Computed values

Calculations on tetragonal ZrSnSi2O8 in #82 (+3% biaxial strain in the (001) plane) with HSE06+BSE yield a binding energy Eb of the lowest-energy direct exciton of 0.632 eV, a photon energy of the first optically allowed exciton resonance of 3.786 eV, a threshold energy for strong absorption (10 per micrometer) of 3.716 eV, a 589 nm reflectivity of 12.69 % and an index of refraction at 589 nm of 2.107.

With r²SCAN, we obtain for cubic ThCu4Au in #216 a ΔHf of -0.30 eV per atom.

Calculations on HfCu2 in P6/mmm with r²SCAN yield a shear modulus G of 55.1 GPa, a Young modulus of 146 GPa, a Poisson's ratio σ of 0.33, a mass density of 11.4 g/cm³, a bulk modulus of 138 GPa and a universal elastic anisotropy index of 0.18.

Calculations on the complex formed by scandium replacing magnesium and titanium replacing magnesium (Sc_Mg–Ti_Mg) in MgO with HSE yield a binding energy of the complex (isolated defects minus complex) for (Sc_Mg-Ti_Mg)^{3+} formed from Sc_Mg^{1+} + Ti_Mg^{2+} of -0.89 eV, a binding energy of the complex (isolated defects minus complex) for (Sc_Mg-Ti_Mg)^{2+} formed from Sc_Mg^{1+} + Ti_Mg^{1+} of -0.41 eV, a binding energy of the complex (isolated defects minus complex) for (Sc_Mg-Ti_Mg)^{1+} formed from Sc_Mg^{1+} + Ti_Mg^{0} of 0.21 eV and a binding energy of the complex (isolated defects minus complex) for (Sc_Mg-Ti_Mg)^{0} formed from Sc_Mg^{0} + Ti_Mg^{0} of 0.81 eV.

With r²SCAN+rVV10, we obtain for R-3c AlF3(10-14) on I-42d CuAlTe2(110) a work per unit area to separate the interface into two free surfaces of 0.65 J/m^2, a shortest nearest-neighbor distance across the interface of 1.83 Å and an interface dipole barrier of 1.58 eV.

Calculations on Ba4FeTaO8 in Cmmm with r²SCAN+U and HSE06 yield a high-frequency dielectric constant of 4.19, a lattice contribution to the static dielectric constant of 23.1, a refractive index of 2.05, a birefringence magnitude of 0.016, a sub-bandgap reflectance of 0.118 and an electronic contribution to the polarizability of 27.3 Å³ per formula unit.

Calculations on Li7N2Cl in R-3m with r²SCAN shifted to the HSE06 gap yield a calculated onset–gap separation (E_onset − E_gap) of 0.23 eV, a photon energy hν at the 10 per micron onset of direct absorption of 3.26 eV, an absorption coefficient at 589 nm from direct transitions of 0.00 per μm and an ideal PCE at 0.5 μm absorber thickness (direct transitions only) of 7.6 %.

Calculations on tetragonal BaSc2Sb2 in #139 with r²SCAN+rVV10 yield a R(450 nm) of 33 %, a R(550 nm) of 39 %, a R(633 nm) of 36 % and a R(650 nm) of 35 %.

Calculations on sillenite Bi12GaO20 with r²SCAN yield a shear modulus G of 28.7 GPa, a Young modulus of 74.3 GPa, a Poisson's ratio σ of 0.29, a mass density of 9.27 g/cm³, a bulk modulus of 59.9 GPa and a universal elastic anisotropy index of 0.89.

Calculations on Y4Bi2O11 in C2 with r²SCAN yield a ΔHf of -2.67 eV per atom.

Calculations on monoclinic HgNpGe2O8 in #12 with r²SCAN shifted to the HSE06 gap yield a photon energy hν at the 1 per micron onset of direct absorption of 3.16 eV, a calculated onset–gap separation (E_onset − E_gap) of 0.17 eV, a photon energy hν at the 10 per micron onset of direct absorption of 3.95 eV, an absorption coefficient at 589 nm from direct transitions of 0.00 per μm and an ideal PCE at 0.5 μm absorber thickness (direct transitions only) of 3.1 %.

Calculations on a (1 0 0) slab of monoclinic Sr3Au2In7 in #12 (5.0 Å film) with HSE yield a workfunction of 3.51 eV.

With PET-MAD-S 1.6+D3(BJ) (machine-learned potential), we obtain for LiNbRhTl in F-43m a lowest optical phonon frequency at Γ (imaginary shown as negative) of 152.6 cm-1, a lattice thermal conductivity (κxx + κyy + κzz)/3 at 300 K of 3.937 W/(m K) and a directionally averaged lattice thermal conductivity at 300 K without isotope scattering of 3.946 W/(m K).

Calculations on tetragonal La2Te3 in #122 with r²SCAN+rVV10 yield a net spin moment of 0.00 μB per atom.

With r²SCAN, we obtain for EuAt2·2H2O in C2/c a magnitude of CQ(O) of 8.15 MHz, a highest ν_NQR(O) of 2.22 MHz, a zz component of the At electric-field-gradient tensor in its principal axis system of 16.6 ×10²¹ V/m² and an EFG asymmetry parameter η at the At site of 0.83.

Calculations on tetragonal La2RuRh3Ge4 in #115 with r²SCAN yield a zz component of the La electric-field-gradient tensor in its principal axis system of -8.62 ×10²¹ V/m², an EFG asymmetry parameter η at the La site of 0.06, a magnitude of CQ(La) of 43.0 MHz and a highest ν_NQR(La) of 9.20 MHz.